{"compound": "NiV2S6", "space_group": "C2/m", "method": "r²SCAN+D3(BJ)", "⟨d⟩ from the Ni site to its 6 NNs [Å]": 2.249}